Mo3W3Si2 (space group R32), -1% biaxial strain in the (0001) plane; SevenNet-l3i5 (machine-learned potential); strain energy: 2.521 meV per atom; mean in-plane stress σ∥ (positive = tensile): -2.628 GPa
Zr3TiO8 (space group P-43m), +0.8% biaxial strain in the (001) plane; SevenNet-l3i5 (machine-learned potential); strain energy: 1.564 meV per atom; mean in-plane stress σ∥ (positive = tensile): 2.751 GPa
In2S3 (space group C2/m), +1% biaxial strain in the (001) plane; GGA-PBEsol; strain energy: 1.483 meV per atom; mean in-plane stress σ∥ (positive = tensile): 1.022 GPa
zinc-blende MgSe, under biaxial strain of -1.5% in the (110) plane; WC; strain energy: 2.653 meV per atom; mean in-plane stress σ∥ (positive = tensile): -1.062 GPa